Computed values

Crystal	Space group	Functional	Conduction-band effective mass [m_e]
AlScO3 perovskite	No. 62	DFT-r2SCAN	3.60